Calculated properties

We ran r2SCAN with HSE06 band edges on K incorporated on the Ba sublattice in Mg$_{3}$Ba$_{2}$F$_{10}$ (space group #12) (site 4i at 0.11 0 0.72, in the growth that favours it most) (remark: further charges may be stable) and found that its formation energy with Fermi level in mid gap is -1.61 eV.
We ran r2SCAN with HSE06 band edges on Sc vacancy in BiSc(BO3)2 (space group R-3) (in the growth that favours it most) and found that its formation energy with Fermi level in mid gap is 0.90 eV.
When Sb incorporated on the Sn sublattice in SnBa$_{5}$Te$_{6}$ (space group #12) (in the growth that favours it most) is calculated with r2SCAN+rVV10 with HSE06 band edges (remark: further charges may be stable), the formation energy with Fermi level in mid gap is 0.49 eV.
We ran r2SCAN+rVV10 with HSE06 band edges on Ta on W's site in 2H-WSe2 (space group P63/mmc) (in the growth that favours it most) and found that its formation energy with Fermi level in mid gap is -0.41 eV.
We ran r2SCAN with HSE06 band edges on interstitial H in Ga$_{3}$Cu$_{3}$SiSe$_{8}$ (space group #81) (in the growth that favours it most) and found that its formation energy with Fermi level in mid gap is 1.78 eV.
When Te on the Se site in Zn$_{4}$CdTe$_{4}$Se (space group #44) (in the growth that favours it most) is calculated with r2SCAN+rVV10 with HSE06 band edges, the formation energy with Fermi level in mid gap is -0.03 eV.
We ran r2SCAN+rVV10 with HSE06 band edges on Nd on Cd's site in MgCd3Se4 (space group P-43m) (in the growth that favours it most) and found that its formation energy with Fermi level in mid gap is 0.72 eV.
When Se on S's site in Zn2SeS (space group P3m1) (in the growth that favours it most) is calculated with r2SCAN with HSE06 band edges, the formation energy with Fermi level in mid gap is -0.01 eV.